Calculated properties

formula  space group  method  result
Sn$_{2}$NaP$_{2}$  R-3m  r²SCAN  net moment 0.0 μB per atom
Ga$_{2}$AgTi  P-6m2  PET-OMat-S (machine-learned potential)  bulk modulus 94 GPa
RuMoWTa  F-43m  r²SCAN  lowest optical phonon at the zone centre (negative if imaginary) 119.8 cm⁻¹; electron-phonon coupling constant λ 1.024; electrons' mean free path at 300 K 2.815 nm
Li$_{4}$GeO$_{5}$  C2/m  r²SCAN  density 3.69 g/cm³; energy above competing phases 74 meV/atom; cohesive energy 4.30 eV/atom